DFT results

We ran r²SCAN on MoTiY2O8 (I-4) and found that its E above hull is 0.0 meV atom⁻¹, its cohesive energy is 6.70 eV per atom and its mass density is 5.13 g/cc.

We ran QSGW with the vertex on wurtzite-derived ZnSiN2 and found that its bandgap Eg (QSGW + vertex) is 5.75 eV and its smallest direct gap in vertex-corrected quasiparticle self-consistent GW is 6.08 eV.

When Nb3Pt(100) on top of LiCl(100) is calculated with r²SCAN+rVV10, the shortest film–substrate distance is 2.69 Å and the potential step due to the interface dipole is 1.21 eV.

We ran r²SCAN on GaNiCa2 (R3m) and found that its ρa(300 K) is 24 μΩ·cm and its ρc(300 K) is 27 μΩ·cm.

When Ba2GeF8 (C2/m) is calculated with r²SCAN, the mass density is 4.94 g/cc.

We ran r²SCAN+U shifted to the HSE06 gap on RePaCo2O8 (Cmmm) and found that its calculated absorption onset relative to the band gap is 0.05 eV, its optical absorption edge at 10 μm⁻¹ (direct transitions only) is 2.46 eV, its linear absorption coefficient (direct transitions, 589 nm) is 0.00 per μm and its limiting efficiency of a 0.5-micrometre-thick solar cell based on the direct absorption spectrum is 15.6 %.

When ZrHf6Sc2 (C2/m) is calculated with r²SCAN, the Bader volume averaged over Sc sites is 14.3 Å3, the Bader volume averaged over Hf sites is 25.6 Å3 and the Bader volume averaged over Zr sites is 24.1 Å3.

When RhCu3Rb2F12 (R-3m) is calculated with r²SCAN+U, the NN Cu–F separation is 1.90 Å, the NN Rh–F separation is 1.92 Å and the NN Rb–F separation is 2.95 Å.